{"formula": "BeGePAs", "sg": "I2₁2₁2₁, no. 24", "xc": "PET-OMat-S (machine-learned potential)", "shear modulus (VRH average) [GPa]": 54.09, "VRH Young's modulus [GPa]": 130.7, "Hill-averaged Poisson ratio": 0.208, "polycrystalline longitudinal sound velocity [km s⁻¹]": 5.981, "polycrystalline shear wave velocity [km s⁻¹]": 3.631, "θ_D from the mean sound velocity [K]": 447.8}
{"formula": "CeSc₂In₃", "sg": "P4/mmm, no. 123", "xc": "GGA-PBEsol", "E_form [eV/atom]": -0.45}
{"formula": "La₄BiSbTe₂", "sg": "P2/m, no. 10", "xc": "r2SCAN+rVV10", "stiffness coefficient c11 [GPa]": 95.7, "stiffness coefficient c12 [GPa]": 29.6, "stiffness coefficient c13 [GPa]": 45.5, "stiffness coefficient c22 [GPa]": 98.4, "stiffness coefficient c23 [GPa]": 46.3, "stiffness coefficient c33 [GPa]": 81.6}
{"formula": "BaCu₃Pd₄O₁₂", "sg": "Im3̄, no. 204", "xc": "r2SCAN+U", "saturation magnetization [T]": 0.16, "DOS spin polarization at E_F [%]": 72}
{"formula": "Sr₂CrO₃Cl", "sg": "P4/nmm, no. 129", "xc": "r2SCAN+U shifted to the HSE06 gap", "E_onset (direct absorption, α = 1/μm) [eV]": 4.08, "theoretical energy difference ΔE (absorption onset minus band gap) [eV]": 0.22, "E_onset (direct absorption, α = 10/μm) [eV]": 4.81, "direct absorption coefficient at 589 nm [per μm]": 0.00, "maximum theoretical PV efficiency for a 0.5-micrometer-thick absorber (direct absorption only) [%]": 0.0}
{"formula": "Gd₃Mg₂Au₃In", "sg": "Amm2, no. 38", "xc": "r²SCAN", "V_zz at the Mg nucleus [×10²¹ V/m²]": 0.30, "magnesium electric field gradient (EFG) asymmetry parameter": 0.08, "magnitude of the Mg quadrupole coupling constant [MHz]": 1.44, "highest-frequency Mg NQR line [MHz]": 0.432, "V_zz at the In nucleus [×10²¹ V/m²]": -6.26, "indium electric field gradient (EFG) asymmetry parameter": 0.56}
{"formula": "TeSe₂", "sg": "P3̄m1, no. 164", "xc": "r2SCAN + SOC", "remark": "The undoped crystal's own electrons and holes change the coefficient by 10 μV/K or more up to 10¹⁹ per cm³ at 300 K, up to 10²⁰ at 600 K and up to 10²⁰ at 900 K, and the second set's often at heavier doping and lower temperature too. Those values hang on the gap, and on giving electrons and holes the same relaxation time. r2SCAN usually makes a gap too narrow. HSE06 gives these bands a gap of 0.15 eV", "intrinsic S at T = 300 K (DOS scattering model) [μV/K]": -61, "intrinsic S at T = 600 K (DOS scattering model) [μV/K]": -46, "intrinsic S at T = 900 K (DOS scattering model) [μV/K]": -36}
{"formula": "BaAg₂(112) (Imma) on SiC(110) (F4̄3m)", "xc": "r2SCAN+rVV10", "shortest nearest-neighbour distance across the interface [Å]": 2.38, "interfacial dipole shift [eV]": -2.18}
{"formula": "C₈H₁₀N₂O₄", "sg": "P1̄, no. 2", "xc": "r2SCAN+rVV10", "⟨q_Bader⟩(C) [e]": 0.60, "⟨q_Bader⟩(H) [e]": 0.28, "⟨q_Bader⟩(O) [e]": -1.24, "⟨q_Bader⟩(N) [e]": -1.34}
{"formula": "Ba₃SnNb₂O₉", "sg": "P3̄m1, no. 164", "xc": "r²SCAN", "K/μ": 2.29, "longitudinal elastic wave velocity (v_l) [km s⁻¹]": 5.16, "shear sound velocity [km s⁻¹]": 2.71, "mean sound velocity v_m [km s⁻¹]": 3.03, "θ_Debye [K]": 362, "minimum phonon thermal conductivity [W/(m·K)]": 0.95}
{"formula": "RbTcF₅", "sg": "C2/c, no. 15", "xc": "r²SCAN", "4p orbital population per Rb atom (occupied states)": 6.0, "rubidium 4p band centre (filled states only, valence band top at zero) [eV]": -8.94, "4d orbital population per Tc atom (occupied states)": 4.5, "technetium 4d band centre (filled states only, valence band top at zero) [eV]": -3.63, "2p orbital population per F atom (occupied states)": 5.6, "fluorine 2p band centre (filled states only, valence band top at zero) [eV]": -4.37}
{"formula": "PtAu", "sg": "Cmmm, no. 65", "case": "(100) facet, 6.9 Å thick film", "xc": "r²SCAN", "specific surface energy [J m⁻²]": 1.86}
{"formula": "Ti6CoNi", "sg": "I4/mmm", "xc": "r²SCAN", "V_zz at the Co nucleus [×10²¹ V/m²]": -3.02, "cobalt electric field gradient (EFG) asymmetry parameter": 0.00, "magnitude of the Co quadrupole coupling constant [MHz]": 30.6, "highest-frequency Co NQR line [MHz]": 6.57, "V_zz at the Ni nucleus [×10²¹ V/m²]": 0.45, "nickel electric field gradient (EFG) asymmetry parameter": 0.00}
{"formula": "MgV₂O₂F₆", "sg": "C2, no. 5", "xc": "r2SCAN+U", "Curie temperature T_C [K]": 44, "magnetic transition temperature from mean-field theory (MFT) [K]": 174, "T_CW [K]": 174, "bandwidth of the spin-wave dispersion [meV]": 166}
{"formula": "BaZn2Al2", "sg": "I4/mmm", "xc": "r²SCAN", "mean Ba on-site force constant [N/m]": 79, "mean Zn on-site force constant [N/m]": 66, "mean Al on-site force constant [N/m]": 67}
{"formula": "SmPN3", "sg": "C2/c", "xc": "r2SCAN shifted to the HSE06 gap", "zero-frequency electronic refractive index": 2.32, "ε_inf": 5.38, "refractive index at 589 nm": 2.43, "optical birefringence (λ → ∞)": 0.056, "Δn(589 nm)": 0.113, "E_onset (direct absorption, α = 1/μm) [eV]": 2.57}
{"formula": "SrAl₄O₇", "sg": "Pmn2₁, no. 31", "xc": "r²SCAN", "specific heat c_v at 298 K [J/(g K)]": 0.650}
{"formula": "Mg₃Ni₅O₈", "sg": "R3̄m, no. 166", "xc": "r2SCAN+U and HSE06", "ε_inf": 4.11, "ε_ion": 6.68, "refractive index n": 2.03, "optical anisotropy Δn": 0.015, "reflectivity below the band gap": 0.115, "electronic polarizability [Å³ per formula unit]": 17.9}
{"formula": "Na3Mg2WO6", "sg": "C2/m", "xc": "r2SCAN+U", "site-averaged W spin moment (incl. induced contributions) [Bohr magnetons]": 1}
{"formula": "AgTaCl₆", "sg": "R3̄, no. 148", "xc": "HISS", "lowest zone-centre optic mode frequency (negative when imaginary) [cm-1]": 37.91}
{"formula": "InGaZnO₄", "sg": "P2/m, no. 10", "case": "Hf_In-Fᵢ pair, compositionally ordered alloy", "xc": "HSE", "remark": "Hf_In–F_i(+2) can rearrange into a lower defect; the host may rearrange around Hf_In–F_i(+1); Hf_In–F_i can rearrange into a lower defect", "(2+/1+) charge transition level above the VBM [eV]": 0.24, "(2+/1+) charge transition level below the CBM [eV]": 2.74}
{"formula": "Ba₂LaWO₆", "sg": "P2₁/c, no. 14", "xc": "r2SCAN+U", "valence band effective density of states N_v at 300 K [cm^-3]": 3.6e+20, "ΔE to next VB (same spin) [eV]": 0.00, "energy offset to the valence-band maximum of the other spin channel [eV]": 2.40}
{"formula": "KAuCl4", "sg": "P21/c", "xc": "r2SCAN+rVV10 shifted to the HSE06 gap", "refractive index n at 9° from [100] (λ = 589 nm)": 1.86, "refractive index n_b at 589 nm": 2.07, "refractive index approximately perpendicular to (001) at a wavelength of 589 nm": 2.20}
{"formula": "HoNiAl", "sg": "P6̄2m, no. 189", "xc": "r²SCAN", "resistivity at 300 K with current parallel to a [μΩ·cm]": 61, "ρ_c(300 K) [μΩ·cm]": 24}